Simulation summary

NiPb2Ge2O7 (space group P2_12_12) by PBE+U => unit cell volume (24 atoms) 380.4 Å³
GaAlO3 (space group R32) by MACE-MPA-0 (machine-learned potential) => unit cell volume (hexagonal axes) 280.0 Å³, number of formula units Z 6, volume per atom 9.334 Å³